Simulation summary

We ran DFT (r2SCAN) on ZrNiGeAs in P4/nmm and found that its total spin moment is 0.35 μB/formula unit.
We ran DFT (PBEsol) on tetragonal Ti-Nb-V-Pt compound Ti₂NbVPt₁₂ in I4/mmm, #139 (remark: another spin order may be lower) and found that its total spin moment is 2.22 μB/formula unit.
When monoclinic GdSiO in C2/m, #12 is calculated with TM, the total spin moment is 0.00 μB/formula unit.
We ran DFT (PBEsol) on tetragonal Li-Mg-Sn compound Li₃MgSn₄ in P4/mmm, #123 and found that its total spin moment is 0.00 μB/formula unit.
When tetragonal YRe₄P₂ (yttrium rhenium phosphide) in P4₂/mnm, #136 is calculated with DFT (r2SCAN), the total spin moment is 0.00 μB/formula unit.
We ran PBE+U on NaLiV4O8 in P-1 (remark: another spin order may be lower) and found that its total spin moment is 6.01 μB/formula unit.
We ran TASK on orthorhombic Mn-Sn-Pb compound MnSnPb in Ima2, #46 (remark: another spin order may be lower) and found that its total spin moment is 3.74 μB/formula unit.
When orthorhombic bismuth manganite (BiMnO₃) in Pnma, #62 is calculated with DFT (r2SCAN), the total spin moment is 4.0 μB/formula unit.